According to r2SCAN, monoclinic AgGeTeO$_6$ [C2/c] (remark: without LO-TO splitting) has a highest-frequency Γ mode without LO–TO splitting of 714 cm⁻¹.

According to HSE06, rhombohedral ThRuH$_6$ [R$\bar{3}$m] has a computed min. direct gap of 3.62 eV, a computed electronic band gap E$_g$ with SOC included of 3.23 eV and a computed E$_g$^dir (with SOC) of 3.60 eV.

According to r²SCAN+rVV10, orthorhombic BaMgS$_2$ [Pnma] has a V$_{zz}$(Ba) of 2.44 ×10²¹ V/m², a barium electric field gradient (EFG) asymmetry parameter of 0.02, a Ba quadrupolar coupling constant C$_Q$ (absolute value) of 13.9 MHz, a frequency of the uppermost Ba NQR line of 6.95 MHz, a V$_{zz}$(Mg) of 0.94 ×10²¹ V/m² and a magnesium electric field gradient (EFG) asymmetry parameter of 0.06.

At the r2SCAN level, YScAg2Sn2 [P3m1] shows an interband contribution to ε$_2$ at 0.5 eV of 3.6, an interband contribution to ε$_2$ at 0.75 eV of 16, an interband contribution to ε$_2$ at 1 eV of 17, an interband contribution to ε$_2$ at 1.25 eV of 15, an interband contribution to ε$_2$ at 1.5 eV of 21 and an interband contribution to ε$_2$ at 2 eV of 28.